DFT results

HSE06 hybrid DFT run on Gd4BiSbO4 [P4/mmm] finished: unit cell volume = 206.4 Å³, number of formula units Z = 1
r2SCAN meta-GGA run on thallium copper plutonium oxide (Tl2CuPu3O12) [C2/m, No. 12] finished: cell volume V = 595.4 Å³, number of formula units Z = 2